DFT results

r²SCAN gives the (111) Zr3TiO surface [Pm-3m, No. 221] (outermost layer a half layer of O, subsurface Zr3Ti) a surface energy of 1.88 J/m2.